First-principles data

| Compound | Symmetry | Case | Method | Remark | Result |
|---|---|---|---|---|---|
| ScPuO5 | C2/c | - | r2SCAN+U | - | formation energy relative to the convex hull 193 meV atom⁻¹; mass per unit volume 6.29 g/cc |
| monoclinic RhLaSi2 | P21/m | - | DFT (r2SCAN) | - | number of 3p electrons per silicon atom in filled states 2.7; barycentre of the filled part of the Si 3p band referenced to the Fermi energy -3.62 eV |
| P4/nmm SnO(001) on Fm-3m HgF2(100) | - | - | r2SCAN+rVV10 | - | work of separation W_sep 2.05 J m-2; shortest nearest-neighbor distance across the interface 2.11 Å; interfacial dipole -2.56 eV |
| tetragonal GaRh2Fe | P4/mmm | - | SCAN+rVV10 | - | mean density of states in a window of roughly ±0.2 eV centred on E_F 0.448 states/eV per atom; mean Fermi velocity ⟨v_F⟩ 3.977 10⁵ m/s; degree of spin polarisation around E_F -51.17 %; maximum spin magnetic moment on a single atom 3.355 μB |
| MgCd2Zn2Te5 | R3m | - | DFT (PBEsol) | doubtful | average high-frequency dielectric constant 8.148; κ_l,avg (300 K) 3.842 W/m-K; in-plane (⊥ c) lattice thermal conductivity at 300 K 4.302 W/m-K; κ_ph ∥ c at 300 K 2.920 W/m-K; average lattice thermal conductivity of the isotopically pure crystal at 300 K 3.928 W/m-K; directionally averaged long-wavelength refractive index 2.854 |
| monoclinic AgKSbCl6 | C2 | using the KAgBiCl6 cell parameters | DFT (LDA) | doubtful: the average over energy may be far from the value at the Fermi level itself, and can even change the other way | mean density of states in a window of roughly ±0.2 eV centred on E_F 0.758 states/eV per atom |
| a-SiAlOx (Si:Al = 59:41) | - | - | a learned potential | - | ρ_mass 2.417 g/cc; total atomic number density 72.195 atoms/nm³; mean coordination of the cations 4.100 |
| orthorhombic ordered In0.5Al0.5N | Pmc21 | electrons as charge carriers | r2SCAN+SOC | - | 900 K Seebeck coefficient when doped to 1e+18 carriers per cubic centimeter -437 μV K⁻¹; 900 K Seebeck coefficient when doped to 1e+19 carriers per cubic centimeter -245 μV K⁻¹; 900 K Seebeck coefficient when doped to 1e+20 carriers per cubic centimeter -92 μV K⁻¹ |
| monoclinic VNb3O8 | Cm | - | r2SCAN+U | - | d(log moment)/d(log volume) 0.32; modulus of hydrostatic compression 148 GPa |
| cubic AlTl2LiCl6 | Fm-3m | - | DFT (r2SCAN) | - | atomic volume 23.5 Å3/atom |
| HfSiO4 | I41/amd | F on O's site next to a vacancy of Si | PBE0 | F_O–v_Si(+1) can rearrange into a lower defect; the host may rearrange around F_O–v_Si(+1); F_O–v_Si can rearrange into a lower defect; v_Si(0) can rearrange into a lower defect; v_Si can rearrange into a lower defect | complex binding energy (energy cost of separating the pair) for (F_O–V_Si)⁺¹ from F_O⁺¹ + V_Si⁰ 2.23 eV |
| tetragonal Ru2CoZr3 | P4/mmm | - | DFT (r2SCAN) | - | d(log moment)/d(log volume) 1.69; modulus of hydrostatic compression 168 GPa |
| tetragonal MoTaC | P4/nmm | - | PBEsol+SOC | - | relative increase in electrical resistivity with temperature at 300 K 0.40 % per K; 77 K resistivity 3.9 μΩ·cm; 8 nm wire resistivity at 300 K along the best of three axes 39 μΩ·cm; current-weighted electron mean free path at 300 K 3.6 nm; Drude scattering time τ at 300 K 5.0 fs; κ_e (Wiedemann–Franz, 300 K) 26 W/m-K |
| orthorhombic PdLi2H5 | Cmcm | - | DFT (r2SCAN) | - | unscreened free-electron (Drude) plasma energy 4.13 eV; minimum unscreened plasma energy over polarizations 0.38 eV; ħω of the lowest plasmon 3.97 eV; width of the transparency window above the plasmon 0.75 eV; plasmonic quality factor −ε_1/ε_2 at 633 nm 0.04; α_s (opaque sample) 59 % |
| Mn3HgTe4 | P1 | - | DFT (PBEsol) | - | formation enthalpy 0.01 eV atom⁻¹ |
| tetragonal Sn9La2Ca | P4/mmm | - | DFT (r2SCAN) | metallic, and in good metals electrons carry most of the heat | Pugh's ductility index (B/G) 2.14; v_l 3.59 km s⁻¹; shear sound velocity 1.93 km s⁻¹; mean acoustic wave velocity 2.15 km s⁻¹; T_Debye 213 K; minimum lattice thermal conductivity 0.46 W/m-K |
| amorphous Al71Si15Ca14 oxide | - | - | r2SCAN+rVV10 | a learned potential made the glass | phonon heat capacity C_v(500 K) in the harmonic approximation 0.978 J g⁻¹ K⁻¹; phonon heat capacity C_v(600 K) in the harmonic approximation 1.03 J g⁻¹ K⁻¹ |
| a-SiNO (atomic ratio Si:N:O = 36.4:18.2:45.5) | - | chlorine interstitial, mean value for the sites sampled | hybrid DFT (HSE06) | this method failed its lab check in oxides; a learned potential made the glass; HSE06 spreads holes too much in silica | ε(+1/0) − E_v 1.05 eV; donor ionization energy (+1/0) 4.41 eV; acceptor ionization energy (0/-1) 1.46 eV; E_c − ε(0/-1) 3.99 eV |
| tetragonal In2GeS | I-42d | - | r2SCAN+rVV10 | - | average Bader volume of In 24.4 Å3; average Bader volume of Ge 30.0 Å3; average Bader volume of S 30.7 Å3 |
| orthorhombic RhFe5Ta6 | Immm | - | DFT (r2SCAN) | - | ρλ along the worst axis 12.7 ×10⁻¹⁶ Ω m²; spin polarisation of the current 41 % |
| Ti3RhCo4Ir4 | P2/m | - | r2SCAN+rVV10 | - | mean density of states in a window of roughly ±0.4 eV centred on E_F 0.706 states/eV per atom; degree of spin polarisation around E_F -34.21 %; maximum spin magnetic moment on a single atom 1.839 μB |
| monoclinic LaSr2NaS4 | P2/m | - | r2SCAN+rVV10 | - | n-type DOS effective mass 0.74 m_0; N_c at 300 K 1.6e+19 per cm³; gap to the next-higher conduction band 1.57 eV; hole effective mass 1.5 m_0; m*_DOS,h 3.0 m_0; VB effective density of states at 300 K 1.3e+20 per cm³ |
| orthorhombic Hf7Sc | Immm | - | DFT (r2SCAN) | - | real part of the dielectric function at 633 nm -1.1; ε″(633 nm) 23 |
| Ag2Ga2Te3S | C2 | holes | r2SCAN+SOC | The undoped crystal's own electrons and holes change the coefficient by 10 μV/K or more up to 10¹⁸ per cm³ at 900 K, and the second set's often at heavier doping and lower temperature too. Those values hang on the gap, and on giving electrons and holes the same relaxation time. r2SCAN usually makes a gap too narrow. HSE06 gives these bands a gap of 1.32 eV | 600 K Seebeck coefficient when doped to 1e+18 carriers per cubic centimeter 550 μV K⁻¹; 600 K Seebeck coefficient when doped to 1e+19 carriers per cubic centimeter 358 μV K⁻¹; 600 K Seebeck coefficient when doped to 1e+20 carriers per cubic centimeter 197 μV K⁻¹; 600 K Seebeck coefficient when doped to 1e+21 carriers per cubic centimeter 91 μV K⁻¹ |
| Ir (100) (Fm-3m) on top of CaMoO4 (001) (I41/a) | - | - | r2SCAN+rVV10 | this method failed a lab check: work of separation | work of separation W_sep 1.09 J m-2 |
| orthorhombic Cr3B4 | Immm | single antimony impurity atom | DFT (r2SCAN) | it replaces Cr; with a chemical potential of -0.64 eV for the replaced atom | dissolution energy from the elemental solute 5.00 eV |
| juangodoyite Na2CuC2O6 | - | - | r2SCAN+U | - | distance between the nearest carbon and oxygen atoms 1.26 Å; distance between the nearest copper and oxygen atoms 1.93 Å; distance between the nearest sodium and oxygen atoms 2.33 Å |
| RbCo2SnCl8 | R-3 | - | r2SCAN+U+rVV10 | - | formation energy relative to the convex hull 127 meV atom⁻¹; mass per unit volume 3.22 g/cc; DFT+SOC formation energy -1.203 eV atom⁻¹ |
| trigonal BiSeBr | P3m1 | 2D sheet, 2-layer stack | PET-MAD-S 1.6+D3(BJ) (machine-learned potential) | - | cleaving energy 0.28 J m-2 |
| rhombohedral SmNaS2 | R-3m | - | r2SCAN+rVV10 | 4f moments left out | magnetic moment per atom 0.00 μB per atom |
| Mo2C (101) (Pbcn) on top of TiO2 (100) (P42/mnm), coincidence cell 3 | - | - | r2SCAN+rVV10 | this method failed a lab check: work of separation | work of separation W_sep 1.76 J m-2 |
| tetragonal PdMgLa2 | P4/mmm | - | DFT (r2SCAN) | - | imaginary part of the interband dielectric function at 0.5 eV 62; imaginary part of the interband dielectric function at 0.75 eV 43; imaginary part of the interband dielectric function at 1 eV 26; imaginary part of the interband dielectric function at 1.25 eV 21; imaginary part of the interband dielectric function at 1.5 eV 20; imaginary part of the interband dielectric function at 2 eV 15 |